First-principles data

Formula; Space group; Theory; Result
trigonal lithium strontium orthosilicate; P3_121, trigonal; r²SCAN + spin-orbit coupling; "VB spin splitting 0.00 meV; SOC-induced conduction-band spin splitting 0.00 meV"
monoclinic Sb(HF2)F4; C2/m, monoclinic; r²SCAN + spin-orbit coupling; "VB spin splitting 0.00 meV; valence-band spin-splitting constant 0.00 eV Å; SOC-induced conduction-band spin splitting 0.00 meV; CB spin-splitting coefficient α 0.00 eV Å"
monoclinic Rb2NaBiBr6; P2_1/c, monoclinic; r²SCAN + spin-orbit coupling; "VB spin splitting 0.00 meV; valence-band spin-splitting constant 0.00 eV Å; SOC-induced conduction-band spin splitting 0.00 meV; CB spin-splitting coefficient α 0.00 eV Å"
monoclinic C12H8B2I2; C2/m, monoclinic; r²SCAN + spin-orbit coupling; "VB spin splitting 0.00 meV; valence-band spin-splitting constant 0.00 eV Å; SOC-induced conduction-band spin splitting 0.00 meV; CB spin-splitting coefficient α 0.00 eV Å"
monoclinic Na3LiPb2O6; C2/m, monoclinic; r²SCAN + spin-orbit coupling; "VB spin splitting 0.00 meV; valence-band spin-splitting constant 0.00 eV Å; SOC-induced conduction-band spin splitting 0.00 meV; CB spin-splitting coefficient α 0.00 eV Å"
orthorhombic ZnInON; Pmc2_1, orthorhombic; r²SCAN + spin-orbit coupling; "VB spin splitting 13 meV; SOC-induced conduction-band spin splitting 0.00 meV"
C19H18N2O; Cc; r²SCAN + spin-orbit coupling; "VB spin splitting 0.00 meV; SOC-induced conduction-band spin splitting 0.00 meV"
cubic Cs2TlScF6; Fm-3m, cubic; r²SCAN + spin-orbit coupling; "VB spin splitting 0.00 meV; valence-band spin-splitting constant 0.00 eV Å; SOC-induced conduction-band spin splitting 0.00 meV; CB spin-splitting coefficient α 0.00 eV Å"
orthorhombic Li3CuO2; Ibam, orthorhombic; r²SCAN + spin-orbit coupling; "VB spin splitting 0.00 meV; valence-band spin-splitting constant 0.00 eV Å; SOC-induced conduction-band spin splitting 0.00 meV; CB spin-splitting coefficient α 0.00 eV Å"
monoclinic Cs3Cr2O8H; C2/m, monoclinic; r²SCAN + spin-orbit coupling; "VB spin splitting 0.00 meV; valence-band spin-splitting constant 0.00 eV Å; SOC-induced conduction-band spin splitting 0.00 meV; CB spin-splitting coefficient α 0.00 eV Å"
monoclinic RbNa3Cu2As2; Pm, monoclinic; r²SCAN + spin-orbit coupling; "VB spin splitting 0.00 meV; valence-band spin-splitting constant 0.24 eV Å; SOC-induced conduction-band spin splitting 0.00 meV; CB spin-splitting coefficient α 0.17 eV Å"
orthorhombic LiZnCl3; Cmc2_1, orthorhombic; r²SCAN + spin-orbit coupling; "VB spin splitting 0.00 meV; SOC-induced conduction-band spin splitting 0.00 meV"